DFT results

With r2SCAN, we obtain for Zn2La3 (space group I4/mmm, #139) a Fermi-level density of states of 0.88 per eV per atom.
Calculations on hole-type charge carriers in WSr3N4 (space group Pmn2_1, #31) with HSE06 + spin-orbit coupling yield a Seebeck coefficient at 900 K and a carrier concentration of 1e+18 cm⁻³ of 808 μV/K, a Seebeck coefficient at 900 K and a carrier concentration of 1e+19 cm⁻³ of 610 μV/K, a Seebeck coefficient at 900 K and a carrier concentration of 1e+20 cm⁻³ of 413 μV/K and a Seebeck coefficient at 900 K and a carrier concentration of 1e+21 cm⁻³ of 225 μV/K.
Calculations on V2Zr2B3 (space group C2/m, #12) with PBEsol+DMFT yield a maximum dynamically screened moment of a d shell in the paramagnetic state of 0.220 μ_B, a max. d-shell μ_inst of 1.772 μ_B and a quasi-particle mass in units of the bare band mass of 1.173.
Calculations on a two-dimensional structure of AlInS2Se (space group Cmc2_1, #36) (1L) with rev-vdW-DF2 yield a cleavage energy of 0.27 J m⁻².